Computed values

CoPt2Pd5 in I4/mmm, No. 139, antiferromagnetic order between adjacent (110) planes
functional: PBEsol
D(E) averaged from about 0.4 eV below to about 0.4 eV above EF: 1.496 states/eV per atom
max. atomic spin moment ms: 2.135 μB

BaCoRuO5 in P-1, No. 2
functional: r2SCAN+U
E_hull: 61 meV/atom
crystallographic density Dx: 6.03 g cm⁻³

Rb3NiO3 in C2/m, No. 12
functional: r2SCAN+U
average atomic basin volume of rubidium from Bader analysis: 24.9 Å³
average atomic basin volume of nickel from Bader analysis: 10.6 Å³
average atomic basin volume of oxygen from Bader analysis: 17.5 Å³

Sc3Ru2Ir in P4/mmm, No. 123
functional: r2SCAN
D(E) averaged from about 0.2 eV below to about 0.2 eV above EF: 0.541 states/eV per atom

Ag3AuGa4Te8 in Pc, No. 7
functional: r2SCAN+rVV10
formation energy per atom: -0.28 eV/atom

FrEuW2O8 in C2/c, No. 15
functional: r2SCAN+U shifted to the HSE06 gap
calculated absorption threshold measured from the band-gap energy: 0.12 eV
direct-transition absorption onset at α = 10 × 10⁴ cm⁻¹: 2.90 eV
linear absorption coefficient (direct transitions, 589 nm): 0.00 per μm
theoretical maximum power conversion efficiency of a 0.5 μm thick solar cell from direct absorption: 7.5 %

SrCa2As2 in P-3m1, No. 164
functional: r2SCAN + SOC
S (undoped, τ ∝ 1/DOS, 900 K): -421 μV/K

HoCoNi2Be2 in Cmmm
functional: r2SCAN
volume per atom: 12.0 Å3/atom

LiScAlBiO6 in R3, No. 146
functional: r2SCAN
volume per atom: 11.0 Å3/atom

HfCoC in P-62m
functional: r2SCAN
magnitude of the Co spin magnetic moment with spin-orbit coupling: 1.16 μB

Ti2CuZn5 in I4/mmm
functional: r2SCAN
DOS at EF: 0.35 per eV per atom

HfTi3As2 in I4mm
functional: r2SCAN
occupation n_4p per As atom: 3.8
occupied As 4p band center relative to the Fermi level: -4.42 eV